{"compound": "zirconium silicate", "space_group": "I41/amd", "system": "aluminum-yttrium pair (Al(Si)–Y(Zr))", "method": "PBE0", "remark": "the host may rearrange around Al_Si–Y_Zr(+1)", "donor level (+/0) above E_v [eV]": 0.48}
{"compound": "BeCN2", "space_group": "I-42d", "system": "beryllium self-interstitial (Be(i))", "method": "hybrid DFT (HSE06)", "double donor level (2+/+) above E_v [eV]": 3.31, "double donor level (2+/+) below E_c [eV]": 2.50}
{"compound": "orthorhombic magnesium tin nitride", "system": "tin self-interstitial (Sn(i))", "method": "r2SCAN with HSE06 band edges", "remark": "further charges may be stable", "donor level (+/0) above E_v [eV]": 2.24, "donor ionization energy (+/0) [eV]": 0.03}
{"compound": "moganite (silica)", "space_group": "C2/c", "system": "carbon dopant on an oxygen site (C(O)), 8f site at (0.21, 0.43, 0.69)", "method": "hybrid DFT (HSE06)", "remark": "further charges may be stable", "transition level (4+/2+) above E_v [eV]": 1.11, "transition level (4+/2+) below E_c [eV]": 6.67, "transition level (2+/0) below E_c [eV]": 6.22, "acceptor ionization energy (0/-) [eV]": 5.02, "acceptor level (0/-) below E_c [eV]": 2.75}
{"compound": "AsCuMg", "space_group": "P4/nmm", "system": "dysprosium-on-copper substitution", "method": "r2SCAN with HSE06 band edges", "remark": "further charges may be stable; 4f levels left out", "double donor level (2+/+) above E_v [eV]": 0.18, "double donor level (2+/+) below E_c [eV]": 0.05, "donor level (+/0) above E_v [eV]": 0.22, "donor ionization energy (+/0) [eV]": 0.01}
{"compound": "SrSn(PO4)2", "space_group": "C2/c", "system": "tin self-interstitial (Sn(i))", "method": "hybrid DFT (HSE06)", "remark": "further charges may be stable", "transition level (4+/2+) above E_v [eV]": 0.84, "transition level (4+/2+) below E_c [eV]": 4.98, "transition level (2+/0) above E_v [eV]": 3.70, "transition level (2+/0) below E_c [eV]": 2.13}
{"compound": "sinoite (disilicon dinitride oxide)", "system": "nitrogen vacancy (V(N))", "method": "hybrid DFT (HSE06)", "remark": "v_N can rearrange into a lower defect", "double acceptor level (-/2-) above E_v [eV]": 6.16, "double acceptor level (-/2-) below E_c [eV]": 0.45}
{"compound": "Be2Si2As3P", "space_group": "C2", "system": "niobium dopant on a silicon site (Nb(Si))", "method": "r2SCAN with HSE06 band edges", "donor level (+/0) above E_v [eV]": 0.47, "donor ionization energy (+/0) [eV]": 1.13, "acceptor ionization energy (0/-) [eV]": 1.24, "acceptor level (0/-) below E_c [eV]": 0.36}